| crystal | symmetry | theory | remark | ΔH$_{f}$ [eV atom⁻¹] |
|---|---|---|---|---|
| Br$_{6}$Rb$_{2}$Re | Fm-3m | HSE06 | not the ground state | -1.24 |